DFT results

Cl₂·H₂O in P2₁ / r2SCAN / calculated density 1.65 g/cm³ / E_compound − E_competing phases 26 meV atom⁻¹ / cohesive energy (E_coh) 2.67 eV/atom
ZrIr2Be in Fm-3m / r2SCAN / calculated density 13.66 g/cm³ / density of states at the Fermi level 0.04 per eV per atom
CrH₄Ti in P4/mmm, spin polarization neglected / r2SCAN / calculated density 4.58 g/cm³ / cohesive energy (E_coh) 3.12 eV/atom / density of states at the Fermi level 0.592 per eV per atom
Mg2GeTeBr4 in R-3m / r2SCAN+rVV10 / calculated density 4.31 g/cm³ / E_compound − E_competing phases 10 meV atom⁻¹ / cohesive energy (E_coh) 3.31 eV/atom
Br₂Ge₂ILa₃ in C2/m / r2SCAN+rVV10 / calculated density 5.70 g/cm³ / E_compound − E_competing phases 43 meV atom⁻¹ / cohesive energy (E_coh) 4.71 eV/atom / density of states at the Fermi level 0.29 per eV per atom
CNNaO in P3₁ / PBE / calculated density 1.29 g/cm³ / cohesive energy (E_coh) 5.24 eV/atom
BaO₂Pb in C2/c / r2SCAN / calculated density 7.80 g/cm³ / cohesive energy (E_coh) 4.67 eV/atom
CaYCo2O6 in Imm2 / r2SCAN / calculated density 5.62 g/cm³ / E_compound − E_competing phases 79 meV atom⁻¹ / cohesive energy (E_coh) 5.53 eV/atom
Li₃Pd₂Pt₄Ta₃ in Cm / r2SCAN / calculated density 14.21 g/cm³ / cohesive energy (E_coh) 5.48 eV/atom / density of states at the Fermi level 0.49 per eV per atom
BiCuI₆Li₂ in R3 / r2SCAN+D4 / calculated density 4.99 g/cm³
Cr₂La₃N₆ in I4/mmm / r2SCAN / calculated density 6.77 g/cm³ / E_compound − E_competing phases 111 meV atom⁻¹ / cohesive energy (E_coh) 5.51 eV/atom / density of states at the Fermi level 0.37 per eV per atom
Cs₄P₃Sb in Pmmm / r2SCAN+rVV10 / calculated density 3.59 g/cm³ / E_compound − E_competing phases 120 meV atom⁻¹ / cohesive energy (E_coh) 2.57 eV/atom
AuBiBr₆ in C2/c / r2SCAN+D4 / calculated density 5.31 g/cm³ / E_compound − E_competing phases 32 meV atom⁻¹
CuNaS in Cmcm / r2SCAN+rVV10 / calculated density 3.47 g/cm³ / E_compound − E_competing phases 76 meV atom⁻¹ / cohesive energy (E_coh) 3.51 eV/atom
Cd₂PtY in Cmcm / r2SCAN / calculated density 9.75 g/cm³ / E_compound − E_competing phases 24 meV atom⁻¹ / cohesive energy (E_coh) 3.69 eV/atom / density of states at the Fermi level 0.46 per eV per atom
GaMnY in Amm2 / r2SCAN / calculated density 5.72 g/cm³ / E_compound − E_competing phases -7 meV atom⁻¹ / cohesive energy (E_coh) 3.91 eV/atom / density of states at the Fermi level 0.38 per eV per atom
gamma′-Co₃Ta, spin polarization neglected / r2SCAN / calculated density 12.73 g/cm³ / cohesive energy (E_coh) 5.59 eV/atom / density of states at the Fermi level 0.624 per eV per atom [observed: Co3Ta (α, Cu3Au type, Pm-3m): density = 12.25 g/cm³ (X-ray density, metastable phase, X-ray diffraction)]
Al in Fm-3m, +1% equibiaxial strain in (110) / PBEsol (remark: doubtful: the k-mesh, or the interpolation on it, may be too coarse) / calculated density 2.734 g/cm³ / avg. NN distance r_NN 2.820 Å / d_min(Al–first shell) 2.820 Å / longest Al bond length in the first coordination shell 2.866 Å / strain component in the direction normal to (110) -0.626 % [observed: unstrained Al (cubic, Fm-3m): density = 2.7 g/cm³ (293 K)]
As₂I₄O in P-1 / r2SCAN+D4 / calculated density 4.38 g/cm³ / E_compound − E_competing phases 57 meV atom⁻¹
MgMnS2 in P-6m2 / r2SCAN+rVV10 / calculated density 3.44 g/cm³ / E_compound − E_competing phases 22 meV atom⁻¹ / cohesive energy (E_coh) 4.24 eV/atom
Sc2Rh7Zn7 in R-3m / r2SCAN / calculated density 9.35 g/cm³ / cohesive energy (E_coh) 4.14 eV/atom / density of states at the Fermi level 0.30 per eV per atom
LiZnVO4 in P21 / r2SCAN / calculated density 3.52 g/cm³ / E_compound − E_competing phases 50 meV atom⁻¹ / cohesive energy (E_coh) 5.00 eV/atom [observed: LiZnVO4 (spinel, Fd-3m): density = 4.34 g/cm³ (high-pressure spinel form, X-ray density)]
Cl₃HO₄S₂ in P-1 / r2SCAN+D4 / calculated density 2.09 g/cm³ / E_compound − E_competing phases 109 meV atom⁻¹
CsCuCl3 in Pbcn / PBE / calculated density 3.28 g/cm³ / E_compound − E_competing phases 16 meV atom⁻¹ / cohesive energy (E_coh) 2.88 eV/atom